Computed values

Calculations on CdMg4S2Se3 [I-4m2] with PBEsol+D3(BJ) yield a volume of the unit cell (20 atoms) of 497.8 Å³.
Calculations on NbMo3C2N2 [Pmm2] with DFT-PBEsol yield a volume of the unit cell (8 atoms) of 81.49 Å³.
Calculations on LiV₂O₂F [I4/mmm] with r2SCAN+rVV10 yield a volume of the unit cell (12 atoms) of 112.7 Å³ and a volume per atom of 9.390 Å³.
Calculations on Th₂NiC₂ [I4/mmm] with DFT (r2SCAN) yield a volume of the unit cell (Z = 2) of 174.9 Å³.
With TM, we obtain for Ge2HgS2Te [P-3m1] a volume of the unit cell of 129.4 Å³ and a number of atoms in the cell of 6.
Calculations on YAu₃ [Pmmn] with PET-OMAD-S (machine-learned potential) yield a volume of the unit cell of 152.5 Å³ and a number of atoms in the cell of 8.
Calculations on In₅GaN₆ [Cm] with PET-MAD-S 1.6 (machine-learned potential) yield a volume of the unit cell (24 atoms) of 355.6 Å³.
With DFT (r2SCAN), we obtain for BaMgZn2Ga2 [P-3m1] a volume of the unit cell (Z = 1) of 132.7 Å³.
With DFT (LDA), we obtain for titanium disulphide [P4₂/mnm] a volume of the unit cell of 110.1 Å³, a number of atoms in the cell of 6 and a volume per atom of 18.35 Å³.
Calculations on SnGeSi2O8 [C2/m] with PET-OMAD-S (machine-learned potential) yield a volume of the unit cell (24 atoms) of 222.0 Å³.
Calculations on α-dibismuth triselenide with DFT (LDA) yield a volume of the unit cell (hexagonal axes) of 408.7 Å³ and a number of formula units Z of 3.
Calculations on Y₂MnCo₃ [C2/c] with DFT (r2SCAN) yield a volume of the unit cell (Z = 4) of 389.8 Å³.